DFT results

α-diarsenic tritelluride (No. 12) by r2SCAN+D3(BJ) -> volume of the unit cell (20 atoms) 581.6 Å³
cooperite (platinous sulfide) by HSE06 -> cell volume V 74.48 Å³, number of atoms in the cell 4
BaMgBiH (No. 156) by HSE06 -> cell volume 106.8 Å³, number of atoms in the cell 4, volume per atom 26.71 Å³
In2PAs (No. 115) by optB88-vdW -> volume of the conventional unit cell 227.5 Å³, number of formula units Z 2
Nb4SnC2Bi (No. 187) by r2SCAN -> unit-cell volume (Z = 1) 130.8 Å³
monoclinic vanadium(IV) telluride by r2SCAN+D3(BJ) -> unit-cell volume (Z = 6) 436.8 Å³, volume per atom 24.27 Å³
Cs3RbCl4 (No. 221) by LDA -> unit cell volume (8 atoms) 294.7 Å³, volume per atom 36.84 Å³
Fe5Ga (No. 123) by PBEsol -> cell volume 67.50 Å³, number of atoms in the cell 6, volume per atom 11.25 Å³
CoNi2GeSi2 (No. 6) by vdW-DF-cx -> volume of the conventional unit cell 143.3 Å³, number of formula units Z 2, volume per atom 11.94 Å³
LaCu3O4 (No. 223) by r2SCAN+D3(BJ)-ATM -> unit cell volume 187.8 Å³, number of atoms in the cell 16, volume per atom 11.74 Å³
La2ZnMo3O10 (No. 119) by MACE-MPA-0 (machine-learned potential) -> unit cell volume 438.7 Å³, number of atoms in the cell 32
C32H16O6 (No. 14) by PET-OMAD-S+D3(BJ) (machine-learned potential) -> cell volume V 1069 Å³, number of atoms in the cell 108
SrHgO2 (No. 194) by rVV10 -> cell volume (Z = 2) 166.1 Å³, volume per atom 20.76 Å³
GaAl3SbAs3 (No. 160) by PBEsol -> conventional cell volume (hexagonal axes) 581.3 Å³, number of formula units Z 3
Ru3RhNiAl5 (No. 99) by r2SCAN+rVV10 -> unit-cell volume (10 atoms) 128.9 Å³
WMoRu3Rh3 (No. 38) by r2SCAN -> conventional cell volume 223.7 Å³, number of formula units Z 2